crystal, space group, method, elastic stiffness constant C11 [GPa], elastic stiffness constant C12 [GPa], elastic stiffness constant C13 [GPa], elastic stiffness constant C22 [GPa], elastic stiffness constant C23 [GPa], elastic stiffness constant C33 [GPa]
orthorhombic KGaSe2O6, #62, r2SCAN, 68.0, 30.8, 25.7, 186, 27.4, 45.9